{"formula": "CeCdBi2", "sg": "I4/mmm", "xc": "r²SCAN+rVV10", "magnetic polarization J [T]": 0.12, "P(EF) [%]": 53}
{"formula": "La12Co6Ga", "sg": "Im-3", "xc": "r²SCAN", "magnetic polarization J [T]": 0.016, "P(EF) [%]": -8}